Simulation summary

We ran r²SCAN+rVV10 on WO2F2 (Fmm2) and found that its energy of formation is -2.64 eV per atom.
We ran r²SCAN on MgTi5Sb2O16 (Cmmm) and found that its energy of formation is -2.79 eV per atom.
When EuZrS₃ (europium zirconium sulfide) (Pnma, orthorhombic) is calculated with r²SCAN, the energy of formation is -2.10 eV per atom.
We ran r²SCAN on PaRuSbAs (P4/nmm) and found that its energy of formation is -0.73 eV per atom.
We ran PET-OMat-S (machine-learned potential) on CdCu₂S₂ (cadmium copper sulfide) (I4/mmm, tetragonal) and found that its energy of formation is -0.12 eV per atom.
We ran HSE06 on KTaSe₂ (potassium tantalum selenide) (P6̄m2, hexagonal) and found that its energy of formation is -1.06 eV per atom.
We ran r²SCAN+rVV10 on K2AgFeBr6 (P21/c) and found that its energy of formation is -1.17 eV per atom.
When Cs₂NaAlSb₂ (cesium sodium aluminum antimonide) (Ibam, orthorhombic) is calculated with r²SCAN, the energy of formation is -0.64 eV per atom.